First-principles data

Within r2SCAN, Sc4SbSeBr4 [P3m1] is found to have a mass per unit volume of 4.37 g/cm3, an E_compound − E_competing phases of 26 meV/atom, a cohesive energy per atom of 4.30 eV/atom and a Fermi-level density of states of 0.38 per eV per atom.
Within r2SCAN, Na2B3C3 [P63/mcm] is found to have a mass per unit volume of 2.27 g/cm3, an E_compound − E_competing phases of 102 meV/atom, a cohesive energy per atom of 5.50 eV/atom and a Fermi-level density of states of 0.23 per eV per atom.
CrBeN2 [R3m] was studied in r2SCAN, where its mass per unit volume equals 4.88 g/cm3 and its cohesive energy per atom equals 4.99 eV/atom.
Within PBEsol, U2Ta [P6/mmm] is found to have a mass per unit volume of 19.54 g/cm3, an average nearest-neighbor distance ⟨dNN⟩ of 2.780 Å, a cell parameter a of 4.796 Å, a unit-cell parameter c of 2.802 Å and a ⟨dNN⟩ (Ta site, 14-fold coordination) of 3.060 Å.
Within r2SCAN, Zn5Au [Amm2] is found to have a mass per unit volume of 9.870 g/cm3, an average nearest-neighbor distance ⟨dNN⟩ of 2.667 Å, a cell parameter a of 4.268 Å, a lattice parameter b of 2.867 Å, a unit-cell parameter c of 14.40 Å and a minimum nearest-neighbour distance for Au of 2.695 Å.
MoV3Hf2 [R-3m] was studied in r2SCAN, where its mass per unit volume equals 10.1 g/cm3.
Al2O3–SiO2–TiO2 glass (42.9 mol% Al2O3, 31.4 mol% SiO2, 25.7 mol% TiO2) was studied in r²SCAN+rVV10 (remark: a learned potential made the glass), where its dens. equals 3.05 g/cm3.
Within r²SCAN+rVV10, Ge2Nb2O9 [C2/c] (no spin) is found to have a mass per unit volume of 5.77 g/cm3 and a cohesive energy per atom of 6.05 eV/atom.
Within r2SCAN, TlLa2 [Pnma] is found to have a mass per unit volume of 8.02 g/cm3, an E_compound − E_competing phases of 5 meV/atom, a cohesive energy per atom of 3.74 eV/atom and a Fermi-level density of states of 0.85 per eV per atom.
KFeCrV2O9H [P2_1/m] was studied in r2SCAN, where its mass per unit volume equals 3.43 g/cm3, its E_compound − E_competing phases equals 25 meV/atom and its cohesive energy per atom equals 5.30 eV/atom.
Within r2SCAN, Ca3V2O8 [C2/c] is found to have a mass per unit volume of 3.54 g/cm3, an E_compound − E_competing phases of -17 meV/atom and a cohesive energy per atom of 6.04 eV/atom. Measurements on Ca3V2O8 (II, trigonal, R3c) find a density of 3.172 g/cm³.
TiRhCuGa [F-43m] was studied in r2SCAN, where its mass per unit volume equals 8.549 g/cm3, its average nearest-neighbor distance ⟨dNN⟩ equals 2.617 Å, its cell parameter a equals 6.043 Å and its ⟨dNN⟩ (Ga site, 8-fold coordination) equals 2.617 Å.
Within r²SCAN+rVV10, MoNbTiSb2Te5 [Cm] is found to have a mass per unit volume of 7.97 g/cm3, an E_compound − E_competing phases of 67 meV/atom and a cohesive energy per atom of 4.00 eV/atom.
Within r²SCAN+rVV10, Bi8Rh5 [C2/m] is found to have a mass per unit volume of 11.66 g/cm3, an E_compound − E_competing phases of 42 meV/atom, a cohesive energy per atom of 3.99 eV/atom and a Fermi-level density of states of 0.40 per eV per atom.
NbGe6 [I222] was studied in r2SCAN, where its mass per unit volume equals 6.22 g/cm3, its E_compound − E_competing phases equals 155 meV/atom, its cohesive energy per atom equals 4.23 eV/atom and its Fermi-level density of states equals 0.27 per eV per atom.
Within r²SCAN+U, Fe5NiO8 [C2/m] is found to have a mass per unit volume of 5.23 g/cm3.
Within r²SCAN+rVV10, Ta2O5–TiO2–GeO2–Nb2O5 glass (36.9 mol% Ta2O5, 29.8 mol% TiO2, 28.4 mol% GeO2, 5 mol% Nb2O5) (remark: a learned potential made the glass) is found to have a mass density ρm of 5.889 g/cm3, a Young's modulus (Y) of 84.2 GPa, an avg. CN of cations of 5.27, a bond length (mean) of 1.908 Å and a per-atom formation energy of -2.81 eV/atom.
Within r²SCAN+rVV10, amorphous Ta61W39 oxide (remark: a learned potential made the glass) is found to have a mass density ρm of 6.674 g/cm3, a Young's modulus (Y) of 59.912 GPa, an avg. CN of cations of 5.367, a bond length (mean) of 1.912 Å and a per-atom formation energy of -2.673 eV/atom.
amorphous Ge20Se50Te30 was studied in r²SCAN+rVV10 (remark: a learned potential made the glass), where its dens. equals 4.65 g/cm3.
HfO2–MgO glass (57 mol% HfO2, 43 mol% MgO) was studied in r²SCAN+rVV10 (remark: a learned potential made the glass), where its dens. equals 7.46 g/cm3.
Au2CuAlTe4 [Aem2] was studied in r2SCAN, where its mass per unit volume equals 7.221 g/cm3, its average nearest-neighbor distance ⟨dNN⟩ equals 2.613 Å, its cell parameter a equals 8.654 Å, its lattice parameter b equals 8.626 Å and its unit-cell parameter c equals 12.26 Å.
Within r2SCAN, SnTa2Mg [P4/mmm] is found to have a mass per unit volume of 11.13 g/cm3, an average nearest-neighbor distance ⟨dNN⟩ of 2.881 Å, a cell parameter a of 4.074 Å, a unit-cell parameter c of 4.537 Å and a ⟨dNN⟩ (Ta site, 12-fold coordination) of 2.993 Å.
Within r²SCANh, BeMg12S13 [R3] is found to have a mass per unit volume of 2.10 g/cm3 and an E_compound − E_competing phases of 46 meV/atom.
Mo38W12Co10B40 glass (at.%) was studied in r2SCAN (remark: a learned potential made the glass), where its mass density ρm equals 10.07 g/cm3, its CN_avg equals 11.3, its bond length (mean) equals 2.518 Å and its per-atom formation energy equals -0.0714 eV/atom.
K4GeSe4 [P-43n] was studied in r²SCAN+rVV10, where its mass per unit volume equals 3.15 g/cm3, its E_compound − E_competing phases equals -35 meV/atom and its cohesive energy per atom equals 3.25 eV/atom. In experiments on K4GeSe4 (cubic), the density is 3.155 g/cm³ (203 K, X-ray density).
Within r2SCAN, CuZr4 [C2/m] is found to have a mass per unit volume of 6.808 g/cm3, an average nearest-neighbor distance ⟨dNN⟩ of 2.826 Å, a cell parameter a of 11.15 Å, a lattice parameter b of 3.226 Å, a unit-cell parameter c of 7.778 Å and a cell angle beta (conventional cell) of 131.7 °.
NbTi3N5 [Cmcm] was studied in PBEsol, where its mass per unit volume equals 5.52 g/cm3, its E_compound − E_competing phases equals 99 meV/atom and its Fermi-level density of states equals 0.23 per eV per atom.
Within r2SCAN, V3Ni10Cu5Pb2 [P-4m2] is found to have a mass per unit volume of 9.29 g/cm3, an E_compound − E_competing phases of 67 meV/atom, a cohesive energy per atom of 4.35 eV/atom and a Fermi-level density of states of 0.61 per eV per atom.
Within r2SCAN, TiIn2Sn [Cmce] is found to have a mass per unit volume of 6.44 g/cm3, an E_compound − E_competing phases of 229 meV/atom, a cohesive energy per atom of 3.17 eV/atom and a Fermi-level density of states of 0.74 per eV per atom.
GaZnBa2 [R3m] was studied in r²SCAN+rVV10, where its mass per unit volume equals 4.40 g/cm3.
Within r2SCAN, BaSr3Ti4O12 [P4/mmm] is found to have a mass per unit volume of 5.36 g/cm3.
amorphous Al62B20Si11Ca7 oxide was studied in r²SCAN+rVV10 (remark: a learned potential made the glass), where its dens. equals 2.85 g/cm3.